Simulation summary

We ran r2SCAN on Pd migration by the interstitial mechanism in ZnSe (F-43m) (zinc-blende, charge 0) (remark: The lowest form's or the saddle's largest moves, in the smaller cell and then in HSE06, add up to over 0.8 Å, so HSE06's value is less sure) and found that its migration barrier (in all three dimensions) is 0.07 eV.
We ran r2SCAN on Fe5Co3 (P4/mmm) and found that its absorption of a small sphere in water (400 to 700 nm) is 13 μm²/μm³ and its absorption of a small sphere in water (700 to 1350 nm) is 5.8 μm²/μm³.
We ran MS1 on W2Ca3N6 (I4/mmm) (-3.6% biaxial (001) strain at constant perpendicular cell length) and found that its density of states within about 0.4 eV of the Fermi level is 0.082 states/eV per atom.
We ran PET-OMAD-S (machine-learned potential) on AlZnPdBa (R3m) and found that its formation energy is -0.5 eV/atom.